First-principles data

Compound & Space group & System & Theory & Remark & Net moment [μB per atom] \\
\hline
GaHf$_5$N$_8$ & F-43m & - & GGA-PBEsol & the magnetic order is undecided & 0.04 \\
VZn3 & Fmmm & - & WC & - & 0.54 \\
AuVS$_2$ & R-3m & - & r2SCAN meta-GGA & - & 0.00 \\
MnNH·NH₃ & P2₁/c, monoclinic & - & r2SCAN+rVV10 & - & 0.00 \\
AgCu$_9$Be$_5$Si$_5$Te$_{20}$ & I-4 & - & r2SCAN+rVV10 & - & 0.00 \\
TiCo$_4$Ge$_3$ & I4/mmm & +2.4% biaxial strain parallel to (001) & mBEEF & - & 0.47 \\
Fe$_2$Pd & Fd-3m & - & r2SCAN meta-GGA & - & 1.99 \\
Cs$_2$RbCr$_2$Br$_7$ & I4/mmm & - & r2SCAN+U+rVV10 & - & 0.67 \\
TiPd3Al2 & P4/mmm & - & r2SCAN meta-GGA & - & 0.00 \\
Al$_4$GeSb$_2$Te & I-42m & - & r2SCAN+rVV10 & - & 0.00 \\
Tl$_2$HgUCl$_6$ & P1 & - & r2SCAN+U & - & 0.20 \\
Na$_4$SrLa$_3$Ta$_2$V$_6$O$_{24}$ & C2 & - & r2SCAN meta-GGA & the magnetic order is undecided & 0.17 \\
LiGaS$_2$ & I-42d & - & r2SCAN meta-GGA & - & 0.00 \\
FeRh$_5$Ir$_6$ & Immm & - & r2SCAN meta-GGA & - & 0.00 \\
YVI$_5$ & P-3 & - & r2SCAN+U+rVV10 & the magnetic order is undecided & 0.43 \\
TiNi & P31m & - & r2SCAN meta-GGA & - & 0.00 \\